Computed values

compound & symmetry & functional & result \\
\hline
PtRh$_{2}$W & Ama2 & r²SCAN & conventional cell volume 231.0 Å³; number of formula units Z 4 \\
Ag$_{4}$MgCa & F$\bar{4}$3m & MACE-MPA-0 (machine-learned potential) & conventional cell volume (Z = 4) 511.9 Å³ \\
Hf$_{8}$GeC$_{15}$N$_{32}$ & P1 & r2SCANh & conventional cell volume 915.0 Å³; number of atoms in the cell 56 \\
chalcopyrite AgGaS2 & I-42d & PBE & conventional cell volume 357.4 Å³; number of atoms in the cell 16; volume per atom 22.34 Å³ \\
InSc$_{3}$S$_{6}$ & R3 & r²SCAN & conventional cell volume (hexagonal axes) 644.1 Å³; number of formula units Z 3 \\
C$_{15}$H$_{11}$NO$_{2}$S & P$\bar{1}$ & r2SCAN+rVV10 & conventional cell volume 599.4 Å³; number of formula units Z 2; volume per atom 9.990 Å³ \\
MgSi$_{5}$ & P31m & r²SCAN & conventional cell volume (Z = 12) 1431 Å³ \\
TlMnScSe3 & Cmcm & r2SCAN+rVV10 & conventional cell volume (Z = 4) 594.5 Å³ \\